Simulation summary

With r2SCAN, we obtain for monoclinic La8MgCo2 (C2/m) a unit cell volume (Z = 2) of 699.4 Å³. Calculations on orthorhombic calcium fluoride (Pnma) with r2SCAN yield a unit-cell volume (12 atoms) of 147.2 Å³. Calculations on trigonal silicon carbide (P3m1) with GFN1-xTB (tight binding) yield a cell volume (6 atoms) of 70.81 Å³ and a volume per atom of 11.80 Å³. With PET-OMat-S (machine-learned potential), we obtain for tetragonal Rb2TiBrCl5 (I4mm) a conventional cell volume of 556.0 Å³ and a number of formula units Z of 2. With r2SCAN, we obtain for SrCaNCl (R3m) a conventional cell volume (hexagonal axes, Z = 3) of 250.9 Å³ and a volume per atom of 20.91 Å³. With MACE-MPA-0 (machine-learned potential), we obtain for Sc2AlN3 (C2/m) a volume of the conventional unit cell (24 atoms) of 253.5 Å³ and a volume per atom of 10.56 Å³. With r2SCAN, we obtain for trigonal HoIr2P2 (P-3m1) a volume of the unit cell (5 atoms) of 85.15 Å³. Calculations on zinc-blende beryllia with r2SCAN yield a volume of the conventional unit cell (Z = 4) of 54.96 Å³ and a volume per atom of 6.870 Å³. With PBE, we obtain for Al3PAs2 (I-4m2) a cell volume V of 271.3 Å³, a number of atoms in the cell of 12 and a volume per atom of 22.61 Å³. Calculations on orthorhombic CaAu2F8 (Pnnm) with r2SCAN yield a unit cell volume of 344.1 Å³ and a number of atoms in the cell of 22. With r²SCAN+U, we obtain for orthorhombic potassium manganate(VI) (Pnma) a unit-cell volume (28 atoms) of 457.5 Å³ and a volume per atom of 16.34 Å³. Calculations on rhombohedral Ga5B2N5P2 (R3m) with r²SCAN+rVV10 yield a volume of the conventional unit cell (hexagonal axes) of 474.8 Å³ and a number of formula units Z of 3.